Mg30MnSnO32 (P4/mmm, tetragonal) by r²SCAN+U → net magnetic moment 0.00 μB/formula unit
Mn2Pd3Cu (P4/mmm, tetragonal) by PBEsol (remark: not the ground state) → magnetic moment 8.80 μB/formula unit
EuTiCo11 (Imm2, orthorhombic) by PBE+U (remark: another spin order may be lower) → magnetic moment 8.55 μB per formula unit
hollandite-type RbCr4O8 by r2SCAN → magnetic moment 9.00 μB per formula unit
LaMn2SbBi (P3m1, trigonal) by LDA → M_tot 0.16 μB per formula unit
WBeB (I41md, tetragonal) by r2SCAN → magnetic moment per formula unit 0.00 μB
K24Ag7GaF48 (P-1, triclinic) by r2SCAN (remark: the magnetic order is undecided) → M_tot 6.00 μB per formula unit
Co2Al5 (P63/mmc, hexagonal) by revTPSS → net moment per formula unit 0.00 μB
Cu16Zn8ThGe7S32 (P-42m, tetragonal) by r2SCAN → magnetic moment 0.00 μB per formula unit
TlBiO2 (P2/c) by rev-vdW-DF2 → total spin moment 0.00 μB per formula unit
CoPd6Au (P4/mmm, tetragonal) by r2SCAN → magnetic moment 3.96 μB/formula unit
NaHf4N5 (R-3m, rhombohedral) by r2SCAN → net magnetisation per formula unit 0.00 μB